Simulation summary

Formula	Space group	Functional	σ/τ (undoped, best-conducting axis, 600 K) [×10¹⁸ per Ω m s]	σ/τ (undoped, best-conducting axis, 900 K) [×10¹⁸ per Ω m s]	σ/τ (no doping, second principal direction, T = 600 K) [×10¹⁸ per Ω m s]	σ/τ (no doping, second principal direction, T = 900 K) [×10¹⁸ per Ω m s]	Lowest principal conductivity over scattering time at 600 K without doping [×10¹⁸ per Ω m s]	Lowest principal conductivity over scattering time at 900 K without doping [×10¹⁸ per Ω m s]
HfSe3	P21/m	HSE06 + spin-orbit coupling	0.013	0.30	0.0045	0.097	0.00044	0.0084